Calculated properties

r²SCAN run on PtRuTe4 (P2/m) finished: net moment per formula unit = 0.00 μB
r²SCAN+U run on Sr3CoNbO7 (No. 8) finished: net moment per formula unit = 0.00 μB
r²SCAN+rVV10 run on Hg4O (No. 51) finished: net moment per formula unit = 0.00 μB
r²SCAN+rVV10 run on Cd19Te15Se4 (P3) finished: net moment per formula unit = 0.00 μB
r²SCAN+rVV10 run on CsRbO (No. 216) finished: net moment per formula unit = 0.00 μB
vdW-DF3-opt2 run on In3Se4 (No. 164) finished: net moment per formula unit = 0.00 μB
r²SCAN+D4 run on Li3Ge4Br11 (C2/m) finished: net moment per formula unit = 0.00 μB
GGA-PBEsol run on Ti4CrN5 (No. 139) finished: net moment per formula unit = 2.23 μB
r²SCAN+rVV10 run on La4Te3S (R-3m) finished: net moment per formula unit = 0.00 μB
r²SCAN+rVV10 run on Li3YCl6 (No. 146) finished: net moment per formula unit = 0.00 μB
r²SCAN+rVV10 run on TeBrCl (No. 14) finished: net moment per formula unit = 0.00 μB
r²SCAN run on Li2Ge2O5 (No. 31) finished: net moment per formula unit = 0.00 μB
HSE run on Ag3PSe4 (No. 31) finished: net moment per formula unit = 0.00 μB
r²SCAN run on Ba5In6O14 (Cmc21) finished: net moment per formula unit = 0.00 μB
HISS run on CaFe2B2 (I4/mmm) finished: net moment per formula unit = 0.00 μB
r²SCAN+rVV10 run on GeTa2Se2 (No. 160) finished: net moment per formula unit = 0.00 μB
r²SCAN run on MnNi6Zn (No. 123) finished: net moment per formula unit = 6.66 μB
r²SCAN+rVV10 run on SbP4 (C2/m) finished: net moment per formula unit = 0.00 μB
r²SCAN+U run on MgFe2O4 (Imma) finished: net moment per formula unit = 0.00 μB
r²SCAN run on Mn2CoB (Pnma) finished: net moment per formula unit = 1.25 μB
HSE run on Lu2O(SeO3)2 (P42/ncm) finished: net moment per formula unit = 0.00 μB
r²SCAN run on Sc2RhO5 (No. 166) (remark: the magnetic order is undecided) finished: net moment per formula unit = 0.57 μB
r²SCAN run on HfVZn2 (R3m) (remark: the magnetic order is undecided) finished: net moment per formula unit = 0.59 μB
HSEsol run on C15 LaPt2 (No. 227) finished: net moment per formula unit = 0.00 μB